Formula, Symmetry, Functional, Remark, Result
orthorhombic IO2PbSb, No. 63, r2SCAN+rVV10, -, cell volume V (Z = 4) 432.4 Å³
tetragonal FePO4 (ferric phosphate), No. 109, r2SCAN+U, -, cell volume V 216.5 Å³; number of formula units Z 4
cubic La3OY, No. 221, LDA, -, cell volume V 131.7 Å³; number of formula units Z 1; volume per atom 26.35 Å³
Ba3Bi2, P-3m1, PBEsol+U, -, cell volume V 223.9 Å³; number of formula units Z 1; volume per atom 44.78 Å³
rhombohedral Li2NbO6Sb, No. 146, PBEsol, -, "cell volume V (hexagonal axes, 30 atoms) 312.8 Å³"
tetragonal CoMnSn4, No. 97, SevenNet-0 (machine-learned potential), not the ground state, cell volume V (12 atoms) 232.4 Å³
tetragonal CdTe5Zn4, No. 82, bond-order (force field), -, cell volume V 572.2 Å³; number of formula units Z 2; volume per atom 28.61 Å³
Cu2MoO4, Fd-3m, SevenNet-l3i5 (machine-learned potential), -, cell volume V 656.1 Å³; number of atoms in the cell 56
α-cristobalite silica, -, CHGNet 0.3.0 (machine-learned potential), -, cell volume V 186.2 Å³; number of atoms in the cell 12
RbAlSi3O8, Cc, r2SCAN, -, cell volume V (52 atoms) 862.2 Å³
tetragonal Cd4O3S, No. 121, r2SCAN, -, cell volume V 289.9 Å³; number of formula units Z 2; volume per atom 18.12 Å³
orthorhombic Y2O2(CN2) (yttrium oxycyanamide), No. 71, r2SCAN, -, cell volume V (14 atoms) 235.9 Å³
monoclinic BiSbSeTe2, No. 12, PBE+D3(BJ), -, cell volume V 615.0 Å³; number of formula units Z 4
orthorhombic PbS2 (lead(IV) sulfide), No. 58, r2SCAN, -, cell volume V 168.9 Å³; number of atoms in the cell 6; volume per atom 28.15 Å³
monoclinic CoFeSe3, No. 11, r2SCAN+rVV10, -, cell volume V (60 atoms) 1159 Å³
CdGe4Te5, I4/mmm, PBEsol, -, cell volume V 518.4 Å³; number of formula units Z 2; volume per atom 25.92 Å³
tetragonal RuZn3, No. 139, PET-MAD-S 1.6 (machine-learned potential), -, cell volume V 214.1 Å³; number of atoms in the cell 16
orthorhombic BiFe2O8Sb, No. 71, MACE-MPA-0 (machine-learned potential), -, cell volume V 290.1 Å³; number of formula units Z 2
hexagonal Co3Ge2SiTi3, No. 174, LDA, -, cell volume V (Z = 1) 115.1 Å³
orthorhombic BaMnS3Sr, No. 62, r2SCAN+rVV10, -, cell volume V 607.0 Å³; number of formula units Z 4; volume per atom 25.29 Å³
CoBe6B2, P-62m, r2SCAN, -, cell volume V (Z = 1) 69.66 Å³; volume per atom 7.740 Å³
monoclinic HfSeTe, No. 12, LDA, -, cell volume V (12 atoms) 305.2 Å³
monoclinic Au3MoTe3, No. 6, PBEsol, -, cell volume V 312.1 Å³; number of atoms in the cell 14
hexagonal N3TlY4, No. 194, r2SCAN, -, cell volume V (Z = 2) 285.8 Å³